triclinic C6H8BaO10S2 (P-1, no. 2) by r²SCAN+rVV10 → Ba-site V_zz -5.68 ×10²¹ V/m², η of the EFG at Ba 0.41, magnitude of the Ba quadrupole coupling constant 32.4 MHz, highest ν_NQR(Ba) 16.6 MHz